Calculated properties

formula, symmetry, functional, remark, total magnetic moment per formula unit [μB]
Ti2Al18Ga4NiMg2Na2O41, Cm, r2SCAN, -, 0.00
strontium manganese oxide Sr7Mn2O11, I4/mmm, r2SCAN, -, 0.00
intermetallic Ni3Au, C2/m, LDA, another spin order may be lower, 1.59
MnLa3P3Se, R3m, r2SCAN, -, 0.00
MoCd30NaTe24Se8, Cmm2, r2SCAN+rVV10, -, 0.00
intermetallic DyCoAl2, Cmcm, PBEsol, another spin order may be lower, 4.91
CuO2, Fd-3m, r2SCAN, another spin order may be lower, 1.01
niobium vanadium bromide NbVBr6, P-31m, HSE06+D3(BJ), another spin order may be lower, 2.0
Heusler MnCo2Ge, -, rev-vdW-DF2, -, 5.0
Lu2Cd3Sn3, R-3m, r2SCAN+rVV10, -, 0.00
potassium yttrium manganese oxide KY2MnO5, Immm, r2SCAN-L, other calculations of this phase find no net moment, 4.00
thallium copper vanadium sulfide TlCu2VS4, Ama2, r2SCAN+rVV10, -, 0.00
NaSb, P21/c, PBE, -, 0.00
palladium antimonide Pd8Sb, I4/mmm, r2SCAN, -, 0.00
wurtz-stannite SnCdLi2S4, -, HSE06+D3, -, 0.00
lanthanum chromium arsenide LaCrAs2, R-3m, GAM, other calculations of this phase find no net moment, 2.93
MgBiLaSiO6, R3, r2SCAN, -, 0.00
Fe4Co, I4/mmm, revPBE, -, 11.64
AgRb2Cl3F, Immm, r2SCAN+rVV10, -, 0.00
Ti5SiSb3, P6_3/mcm, PBEsol, -, 0.00
double perovskite NiMoBa2O6, Fm-3m, HSE06, not the ground state, 2.0
bismuth scandium telluride BiSc3Te6, R3m, r2SCAN+rVV10, -, 0.00
CrO, P42/mmc, rev-vdW-DF2, not the ground state, 3.18
AgPSe3, C2/m, r2SCAN+rVV10, -, 0.00
GST225, P3m1, r2SCAN+rVV10, -, 0.00
Ag2GeTeS2, Cmc2_1, HSE06+D3, -, 0.00
intermetallic ScGa2Al3, P4/mmm, PBEsol, -, 0.00
Al3AsSe2S, Cm, r2SCAN+rVV10, -, 0.00
V2O2IBr3, P1, r2SCAN+rVV10, another spin order may be lower, 2.0
radium tantalum oxide Ra5Ta4O15, P-3m1, r2SCAN, -, 0.00
CuC2N2O2, P-1, PBEsol, not the ground state, 1.00
iridium tungsten selenide IrWSe5, P2_1/c, r2SCAN+rVV10, -, 0.00